{"compound": "InBi", "space_group": "P4/nmm, tetragonal", "method": "PBEsol", "remark": "doubtful: it relaxed to a cell whose proportions differ from the given one's by over 8%", "conventional cell volume [Å³]": 117.1, "number of atoms in the cell": 4}
{"compound": "MoGaO3", "space_group": "C2/c, monoclinic", "method": "r2SCAN", "remark": "not the ground state", "unit-cell volume [Å³]": 517.9, "number of formula units Z": 8}
{"compound": "Ti3Mo4", "space_group": "I4/mmm, tetragonal", "method": "MACE-MPA-0 (machine-learned potential)", "volume of the conventional unit cell (14 atoms) [Å³]": 225.8, "volume per atom [Å³]": 16.13}
{"compound": "BaPtP", "space_group": "P213, cubic", "method": "r2SCAN", "unit cell volume (12 atoms) [Å³]": 283.2, "volume per atom [Å³]": 23.60}
{"compound": "NaNi3O6", "space_group": "Pmm2, orthorhombic", "method": "r2SCAN+U+rVV10", "unit cell volume [Å³]": 446.8, "number of formula units Z": 4}
{"compound": "In3PAsSb", "space_group": "P3m1, trigonal", "method": "LDA", "unit-cell volume [Å³]": 171.9, "number of formula units Z": 1, "volume per atom [Å³]": 28.65}
{"compound": "TlCdBr3", "space_group": "Pnma, orthorhombic", "method": "r2SCAN+rVV10", "cell volume V (Z = 4) [Å³]": 588.8, "volume per atom [Å³]": 29.44}
{"compound": "GdPtHgAg", "space_group": "F-43m, cubic", "method": "PBE", "unit cell volume (16 atoms) [Å³]": 339.0}
{"compound": "Ca6Sn2O", "space_group": "Fm-3m, cubic", "method": "SevenNet-l3i5 (machine-learned potential)", "unit cell volume [Å³]": 968.1, "number of formula units Z": 4, "volume per atom [Å³]": 26.89}
{"compound": "FeSi-type CoSi", "method": "r2SCAN+rVV10", "cell volume (Z = 4) [Å³]": 83.76}
{"compound": "YCu4In", "space_group": "F-43m", "method": "rMS-RPBEl", "conventional cell volume (Z = 4) [Å³]": 372.8}
{"compound": "In4AlP3SbAs", "space_group": "P1, triclinic", "method": "PBEsol", "unit cell volume (10 atoms) [Å³]": 264.7}
{"compound": "beta-Ge3N4", "space_group": "P63/m, hexagonal", "method": "LDA", "volume of the conventional unit cell [Å³]": 171.6, "number of formula units Z": 2}
{"compound": "NiCu", "space_group": "I41/amd", "method": "EAM (force field)", "unit-cell volume (Z = 4) [Å³]": 92.63}
{"compound": "tetragonal rutile SnO2", "method": "RPBE", "volume of the unit cell [Å³]": 79.70, "number of formula units Z": 2, "volume per atom [Å³]": 13.28}
{"compound": "Mn2F3", "space_group": "P-31m", "method": "r2SCAN+U", "cell volume (10 atoms) [Å³]": 184.4}